DFT results

r²SCAN+rVV10 gives TlBiCdBr₆ in P-31c, No. 163 a Vzz at the Tl nucleus of -0.49 ×10²¹ V/m², a Tl-site field-gradient asymmetry parameter of 0.00, a Vzz at the Bi nucleus of 0.66 ×10²¹ V/m², a Bi-site field-gradient asymmetry parameter of 0.00, an absolute value of the nuclear quadrupole coupling constant of bismuth of 6.70 MHz and a frequency of the uppermost Bi NQR line of 1.12 MHz.

DFT (r2SCAN) gives Zn₂(BO₃)(OH) in P2₁, No. 4 a Vzz at the H nucleus of 3.67 ×10²¹ V/m², a H-site field-gradient asymmetry parameter of 0.06, an absolute value of the nuclear quadrupole coupling constant of hydrogen of 0.254 MHz, a frequency of the uppermost H NQR line of 0.194 MHz, a Vzz at the B nucleus of 2.61 ×10²¹ V/m² and a B-site field-gradient asymmetry parameter of 0.03.

DFT (r2SCAN) gives Sr₂Mg₃Zn₄ in Cmce, No. 64 a Vzz at the Sr nucleus of 2.03 ×10²¹ V/m², a Sr-site field-gradient asymmetry parameter of 0.36, an absolute value of the nuclear quadrupole coupling constant of strontium of 14.9 MHz and a frequency of the uppermost Sr NQR line of 2.46 MHz.

DFT (r2SCAN) gives MgAg₃Au₂ in Cmmm, No. 65 a Vzz at the Mg nucleus of 0.44 ×10²¹ V/m², a Mg-site field-gradient asymmetry parameter of 0.55, an absolute value of the nuclear quadrupole coupling constant of magnesium of 2.13 MHz and a frequency of the uppermost Mg NQR line of 0.608 MHz.

DFT (r2SCAN) gives NaLi₂Cl₃ in I4/mmm, No. 139 a Vzz at the Na nucleus of 0.28 ×10²¹ V/m², a Na-site field-gradient asymmetry parameter of 0.00, an absolute value of the nuclear quadrupole coupling constant of sodium of 0.713 MHz, a frequency of the uppermost Na NQR line of 0.357 MHz, a Vzz at the Li nucleus of -0.03 ×10²¹ V/m² and a Li-site field-gradient asymmetry parameter of 0.00.

r²SCAN+rVV10 gives Sr3La2YTe6 in C2/m a Vzz at the La nucleus of -0.33 ×10²¹ V/m², a La-site field-gradient asymmetry parameter of 0.77, an absolute value of the nuclear quadrupole coupling constant of lanthanum of 1.64 MHz, a frequency of the uppermost La NQR line of 0.329 MHz, a Vzz at the Y nucleus of -0.88 ×10²¹ V/m² and an Y-site field-gradient asymmetry parameter of 0.03.

DFT (r2SCAN) predicts that LiAcCd₂O₄ in Cmcm, No. 63 has a Vzz at the Li nucleus of 0.03 ×10²¹ V/m², a Li-site field-gradient asymmetry parameter of 0.46, an absolute value of the nuclear quadrupole coupling constant of lithium of 0.029 MHz, a frequency of the uppermost Li NQR line of 0.015 MHz, a Vzz at the Cd nucleus of -7.02 ×10²¹ V/m² and a Cd-site field-gradient asymmetry parameter of 0.44.

r²SCAN+U+rVV10 predicts that RbVCl₃ in P6₃/mmc, No. 194 has a Vzz at the Rb nucleus of 1.60 ×10²¹ V/m², a Rb-site field-gradient asymmetry parameter of 0.00, an absolute value of the nuclear quadrupole coupling constant of rubidium of 5.17 MHz, a frequency of the uppermost Rb NQR line of 2.59 MHz, a Vzz at the V nucleus of -0.28 ×10²¹ V/m² and a V-site field-gradient asymmetry parameter of 0.01.

DFT (r2SCAN) predicts that Ni₄AuGa in C2/m, No. 12 has a Vzz at the Ga nucleus of 2.93 ×10²¹ V/m², a Ga-site field-gradient asymmetry parameter of 0.84, an absolute value of the nuclear quadrupole coupling constant of gallium of 12.1 MHz and a frequency of the uppermost Ga NQR line of 6.74 MHz.

r²SCAN+rVV10 gives Ag₃SnTe₄ in Pmn2₁, No. 31 a Vzz at the Sn nucleus of 0.37 ×10²¹ V/m² and a Sn-site field-gradient asymmetry parameter of 0.91.

DFT (r2SCAN) gives ScRh4ZnAl2 in P4/mmm a Vzz at the Sc nucleus of -0.07 ×10²¹ V/m², a Sc-site field-gradient asymmetry parameter of 0.00, an absolute value of the nuclear quadrupole coupling constant of scandium of 0.372 MHz, a frequency of the uppermost Sc NQR line of 0.080 MHz, a Vzz at the Rh nucleus of -2.91 ×10²¹ V/m² and a Rh-site field-gradient asymmetry parameter of 0.42.

DFT (r2SCAN) predicts that Y₂RuRhGa in Imm2, No. 44 has a Vzz at the Rh nucleus of -15.8 ×10²¹ V/m², a Rh-site field-gradient asymmetry parameter of 0.65, a Vzz at the Ga nucleus of 12.3 ×10²¹ V/m², a Ga-site field-gradient asymmetry parameter of 0.53, an absolute value of the nuclear quadrupole coupling constant of gallium of 50.7 MHz and a frequency of the uppermost Ga NQR line of 26.5 MHz.

DFT (r2SCAN) gives La₈Rh₅Pd in I-4, No. 82 a Vzz at the Pd nucleus of -11.1 ×10²¹ V/m², a Pd-site field-gradient asymmetry parameter of 0.00, an absolute value of the nuclear quadrupole coupling constant of palladium of 177 MHz and a frequency of the uppermost Pd NQR line of 53.1 MHz.

DFT (r2SCAN) gives ZrNi₂ZnAl₄ in I4/mmm, No. 139 a Vzz at the Zr nucleus of 0.44 ×10²¹ V/m², a Zr-site field-gradient asymmetry parameter of 0.00, an absolute value of the nuclear quadrupole coupling constant of zirconium of 1.86 MHz, a frequency of the uppermost Zr NQR line of 0.557 MHz, a Vzz at the Ni nucleus of -2.23 ×10²¹ V/m² and a Ni-site field-gradient asymmetry parameter of 0.00.

r²SCAN+rVV10 gives ZnRe₂O₈·4H₂O in P-1, No. 2 a Vzz at the Zn nucleus of 5.15 ×10²¹ V/m², a Zn-site field-gradient asymmetry parameter of 0.37, an absolute value of the nuclear quadrupole coupling constant of zinc of 15.2 MHz, a frequency of the uppermost Zn NQR line of 4.44 MHz, a Vzz at the Re nucleus of -3.97 ×10²¹ V/m² and a Re-site field-gradient asymmetry parameter of 0.72.

r²SCAN+rVV10 predicts that Y[B(OH)4](SO4)·2H2O in P-1 has a Vzz at the Y nucleus of -6.69 ×10²¹ V/m², an Y-site field-gradient asymmetry parameter of 0.26, a Vzz at the B nucleus of 0.21 ×10²¹ V/m², a B-site field-gradient asymmetry parameter of 0.11, an absolute value of the nuclear quadrupole coupling constant of boron of 0.204 MHz and a frequency of the uppermost B NQR line of 0.102 MHz.

DFT (r2SCAN) predicts that La₂Zn₄In₃Ga in P-4m2, No. 115 has a Vzz at the La nucleus of 5.32 ×10²¹ V/m², a La-site field-gradient asymmetry parameter of 0.13, an absolute value of the nuclear quadrupole coupling constant of lanthanum of 26.5 MHz, a frequency of the uppermost La NQR line of 5.67 MHz, a Vzz at the Ga nucleus of -6.56 ×10²¹ V/m² and a Ga-site field-gradient asymmetry parameter of 0.00.

r²SCAN+U predicts that BaYZn3CoO7 in Cmc21 has a Vzz at the Co nucleus of 17.9 ×10²¹ V/m², a Co-site field-gradient asymmetry parameter of 0.14, an absolute value of the nuclear quadrupole coupling constant of cobalt of 182 MHz and a frequency of the uppermost Co NQR line of 39.0 MHz.

DFT (r2SCAN) predicts that TiZn2Sn in P4/mmm has a Vzz at the Ti nucleus of -1.59 ×10²¹ V/m², a Ti-site field-gradient asymmetry parameter of 0.00, an absolute value of the nuclear quadrupole coupling constant of titanium of 9.50 MHz, a frequency of the uppermost Ti NQR line of 2.04 MHz, a Vzz at the Zn nucleus of 4.33 ×10²¹ V/m² and a Zn-site field-gradient asymmetry parameter of 0.70.

DFT (r2SCAN) gives Ag8Zn3In2 in P2/m a Vzz at the In nucleus of -5.13 ×10²¹ V/m², an In-site field-gradient asymmetry parameter of 0.08, an absolute value of the nuclear quadrupole coupling constant of indium of 95.8 MHz and a frequency of the uppermost In NQR line of 16.0 MHz.

r²SCAN+U gives Ca₂NbMoO₆ in C2/m, No. 12 a Vzz at the Ca nucleus of -2.80 ×10²¹ V/m², a Ca-site field-gradient asymmetry parameter of 0.50, an absolute value of the nuclear quadrupole coupling constant of calcium of 2.76 MHz, a frequency of the uppermost Ca NQR line of 0.576 MHz, a Vzz at the Nb nucleus of -1.40 ×10²¹ V/m² and a Nb-site field-gradient asymmetry parameter of 0.29.

DFT (r2SCAN) predicts that SrCuAuSi₂ in I-4m2, No. 119 has a Vzz at the Sr nucleus of 0.49 ×10²¹ V/m², a Sr-site field-gradient asymmetry parameter of 0.00, an absolute value of the nuclear quadrupole coupling constant of strontium of 3.58 MHz, a frequency of the uppermost Sr NQR line of 0.597 MHz, a Vzz at the Cu nucleus of -0.51 ×10²¹ V/m² and a Cu-site field-gradient asymmetry parameter of 0.00.

DFT (r2SCAN) predicts that LiY(CN₂)₂ in Pbcn, No. 60 has a Vzz at the C nucleus of -4.21 ×10²¹ V/m² and a C-site field-gradient asymmetry parameter of 0.04.

r²SCAN+U gives BaSr₄Mo₅O₁₅ in P4/mmm, No. 123 a Vzz at the Ba nucleus of 3.08 ×10²¹ V/m², a Ba-site field-gradient asymmetry parameter of 0.00, an absolute value of the nuclear quadrupole coupling constant of barium of 17.6 MHz and a frequency of the uppermost Ba NQR line of 8.80 MHz.

DFT (r2SCAN) predicts that ScCo₄Sb₂ in P4₂/mnm, No. 136 has a Vzz at the Sc nucleus of 2.07 ×10²¹ V/m², a Sc-site field-gradient asymmetry parameter of 0.40, an absolute value of the nuclear quadrupole coupling constant of scandium of 11.0 MHz, a frequency of the uppermost Sc NQR line of 2.32 MHz, a Vzz at the Co nucleus of -2.41 ×10²¹ V/m² and a Co-site field-gradient asymmetry parameter of 0.70.

DFT (r2SCAN) predicts that CsYP4O12 in P21/c has a Vzz at the Cs nucleus of -6.51 ×10²¹ V/m², a Cs-site field-gradient asymmetry parameter of 0.34, an absolute value of the nuclear quadrupole coupling constant of cesium of 0.540 MHz, a frequency of the uppermost Cs NQR line of 0.114 MHz, a Vzz at the Y nucleus of 5.54 ×10²¹ V/m² and an Y-site field-gradient asymmetry parameter of 0.84.

DFT (r2SCAN) predicts that V4Mn3Rh in P4/mmm has a Vzz at the V nucleus of -0.39 ×10²¹ V/m², a V-site field-gradient asymmetry parameter of 0.17, an absolute value of the nuclear quadrupole coupling constant of vanadium of 0.492 MHz, a frequency of the uppermost V NQR line of 0.105 MHz, a Vzz at the Rh nucleus of 3.87 ×10²¹ V/m² and a Rh-site field-gradient asymmetry parameter of 0.00.

DFT (r2SCAN) predicts that RhAuAl₂ in Amm2, No. 38 has a Vzz at the Rh nucleus of -4.42 ×10²¹ V/m² and a Rh-site field-gradient asymmetry parameter of 0.63.

DFT (r2SCAN) predicts that Y₄Mg₅ in I4/mmm, No. 139 has a Vzz at the Y nucleus of -3.33 ×10²¹ V/m² and an Y-site field-gradient asymmetry parameter of 0.66.

DFT (r2SCAN) predicts that LiEuB₃S₆ in Cc, No. 9 has a Vzz at the Li nucleus of 0.054 ×10²¹ V/m², a Li-site field-gradient asymmetry parameter of 0.75, an absolute value of the nuclear quadrupole coupling constant of lithium of 0.052 MHz, a frequency of the uppermost Li NQR line of 0.028 MHz, a Vzz at the Eu nucleus of -5.64 ×10²¹ V/m² and a Eu-site field-gradient asymmetry parameter of 0.87.

r²SCAN+rVV10 predicts that NH₄(H₃PO₄)(H₂PO₄) in P2₁/c, No. 14 has a Vzz at the N nucleus of -0.89 ×10²¹ V/m², a N-site field-gradient asymmetry parameter of 0.86, an absolute value of the nuclear quadrupole coupling constant of nitrogen of 0.438 MHz and a frequency of the uppermost N NQR line of 0.423 MHz.

r²SCAN+rVV10 predicts that LaBi₂Sb₂ in Cmcm, No. 63 has a Vzz at the La nucleus of 5.88 ×10²¹ V/m², a La-site field-gradient asymmetry parameter of 0.62, an absolute value of the nuclear quadrupole coupling constant of lanthanum of 29.3 MHz and a frequency of the uppermost La NQR line of 6.02 MHz.